Q: What does r2SCAN give for ordered Ba1.5Sr0.5InTaO6 in Pn-3m, no. 224?
A: The unit cell volume is 566.0 Å³ and the number of atoms in the cell is 40.

Task: estimate the HSE06 result for AgInTe2O8 in C2/m.
Answer: cell volume V 418.5 Å³ and number of formula units Z 2

Task: estimate the r2SCAN result for ordered In0.25Ga0.75N in R3m, no. 160.
Answer: unit-cell volume (hexagonal axes) 297.3 Å³ and number of atoms in the cell 24

Task: estimate the r2SCAN result for La2GaAl3 in Fmmm, no. 69.
Answer: unit cell volume 1212 Å³ and number of formula units Z 8

Task: estimate the PBEsol result for Cd7Ga in P-6m2, no. 187.
Answer: unit cell volume (Z = 1) 164.8 Å³

Q: What does PET-OMat-S+D3(BJ) (machine-learned potential) give for Li2AcInSe3S in Cm, no. 8?
A: The conventional cell volume (16 atoms) is 372.0 Å³.

Task: estimate the r2SCAN+rVV10 result for C12H14Br2N2PdS in P-1, no. 2.
Answer: unit cell volume 693.1 Å³, number of atoms in the cell 64 and volume per atom 10.83 Å³

Task: estimate the r2SCAN result for SrMo5O8 in P2_1/c, no. 14.
Answer: unit cell volume (56 atoms) 653.0 Å³

Q: What does SevenNet-l3i5+D3(BJ) (machine-learned potential) give for monoclinic hafnium oxide?
A: The cell volume V is 137.8 Å³, the number of formula units Z is 4 and the volume per atom is 11.48 Å³.

Q: What does r2SCAN give for Ge2SiTe3 in P3m1, no. 156?
A: The volume of the unit cell (6 atoms) is 162.9 Å³.

Q: What does HSEsol give for chalcopyrite MgSnAs2 in I-42d?
A: The cell volume is 432.5 Å³, the number of formula units Z is 4 and the volume per atom is 27.03 Å³.

Task: estimate the PET-MAD-S 1.6 (machine-learned potential) result for LaYNi2O6 in P4/mmm, no. 123.
Answer: unit cell volume 105.9 Å³ and number of atoms in the cell 10

Q: What does PET-MAD-S 1.6 (machine-learned potential) give for Li4Mg8GaAg3 in Pm-3m?
A: The unit cell volume is 288.8 Å³, the number of atoms in the cell is 16 and the volume per atom is 18.05 Å³.

Q: What does PBEsol give for Fr3Bi in Fm-3m?
A: The unit cell volume (Z = 4) is 825.1 Å³.

Task: estimate the PBEsol result for CsBaN3O6 in R3.
Answer: unit cell volume (hexagonal axes) 620.0 Å³ and number of atoms in the cell 33

Q: What does r2SCAN+rVV10 give for AgCuHgGeTe4 in I-4, no. 82?
A: The cell volume V (16 atoms) is 477.3 Å³.

Task: estimate the optPBE-vdW result for Al5NPAs3 in R3m.
Answer: volume of the conventional unit cell (hexagonal axes) 611.7 Å³ and number of formula units Z 3

Q: What does HSE06 give for ZnHfO3 in R-3?
A: The volume of the unit cell (hexagonal axes, Z = 6) is 348.6 Å³ and the volume per atom is 11.62 Å³.

Task: estimate the SevenNet-0 (machine-learned potential) result for Nb5WMn4 in P4/mmm, no. 123.
Answer: cell volume (10 atoms) 148.3 Å³

Task: estimate the r2SCAN+rVV10 result for YAgTa2Te6 in P6_3/mcm, no. 193.
Answer: volume of the unit cell (20 atoms) 569.8 Å³

Q: What does r2SCAN give for Ba2Sr3Pt in C2/m, no. 12?
A: The conventional cell volume is 608.8 Å³ and the number of formula units Z is 2.

Task: estimate the r2SCAN result for CsCuS4 in P2_12_12_1, no. 19.
Answer: cell volume 642.5 Å³ and number of formula units Z 4

Q: What does HSEsol give for LaYMgO4 in I4mm, no. 107?
A: The volume of the unit cell (Z = 2) is 184.0 Å³.

Task: estimate the HISS result for Ir2Ag5 in C2/m, no. 12.
Answer: unit cell volume 234.4 Å³ and number of formula units Z 2

Task: estimate the r2SCAN+D3 result for Ti2PTe2 in R-3m, no. 166.
Answer: unit cell volume (hexagonal axes, 15 atoms) 327.4 Å³

Task: estimate the PET-OMAD-S (machine-learned potential) result for Hf7AlC2N2 in Pmm2, no. 25.
Answer: cell volume (12 atoms) 180.8 Å³ and volume per atom 15.06 Å³

Q: What does r2SCAN give for ThNiP in P63/mmc?
A: The cell volume V is 219.8 Å³, the number of formula units Z is 4 and the volume per atom is 18.32 Å³.

Task: estimate the MACE-MPA-0 (machine-learned potential) result for InSc2AlS6 in R3.
Answer: cell volume (hexagonal axes) 617.8 Å³ and number of formula units Z 3

Q: What does WC give for Ni in Fm-3m?
A: The volume of the unit cell is 41.83 Å³ and the number of atoms in the cell is 4.

Task: estimate the PBEsol result for AgCdBr3 in R3c.
Answer: unit cell volume (hexagonal axes, 30 atoms) 800.7 Å³ and volume per atom 26.69 Å³

Q: What does r2SCAN give for CoMgCr4O8 in F-43m (remark: not the ground state)?
A: The volume of the conventional unit cell (56 atoms) is 583.6 Å³.

Task: estimate the r2SCAN+rVV10 result for Ba2Pd3AgSb4 in P-4m2, no. 115.
Answer: unit cell volume (10 atoms) 246.7 Å³